Calculated properties

* AlMnPt2 (P4/mmm, #123): DFT-r2SCAN sizes of spin moments (with spin-orbit coupling, Mn) 4.10 μB
* Ba3Ni2NpO9 (P-3m1): r2SCAN+U sizes of spin moments (with spin-orbit coupling, Ni) 1.37 μB, sizes of spin moments (with spin-orbit coupling, Np) 0.93 μB, net spin moment (with spin-orbit coupling) 2.97 μB per formula unit
* NiSbO2 (R-3m, #166): r2SCAN+U sizes of spin moments (with spin-orbit coupling, Ni) 1.67 μB
* Ir4Cu3O12 (Im-3, #204): DFT-r2SCAN sizes of spin moments (with spin-orbit coupling, Cu) 0.38 μB
* CoCuSn4 (P4/mmm): DFT-r2SCAN sizes of spin moments (with spin-orbit coupling, Co) 0.78 μB
* PdCo4Hf5 (P4/mmm, #123): DFT-r2SCAN sizes of spin moments (with spin-orbit coupling, Hf) 0.15 μB, sizes of spin moments (with spin-orbit coupling, Co) 1.48 μB
* HfTa3Mn8 (P3m1): DFT-r2SCAN sizes of spin moments (with spin-orbit coupling, Hf) 0.20 μB, sizes of spin moments (with spin-orbit coupling, Ta) 0.22 μB, net spin moment (with spin-orbit coupling) 5.21 μB per formula unit
* Be2Cm2GeO7 (P-421m, #113): DFT-r2SCAN sizes of spin moments (with spin-orbit coupling, Cm) 6.24 μB
* PtLi3O4 (P2/c, #13): DFT-r2SCAN sizes of spin moments (with spin-orbit coupling, Pt) 0.21 μB
* MnTl2CsBr6 (P21/c, #14): r2SCAN+U+rVV10 sizes of spin moments (with spin-orbit coupling, Mn) 4.05 μB, net spin moment (with spin-orbit coupling) 4.01 μB per formula unit
* NbTaMnO6 (P21212, #18): r2SCAN+U sizes of spin moments (with spin-orbit coupling, Mn) 4.22 μB
* PuTl3Cl6 (P21/c, #14): r2SCAN+U sizes of spin moments (with spin-orbit coupling, Pu) 4.55 μB, net spin moment (with spin-orbit coupling) 4.85 μB per formula unit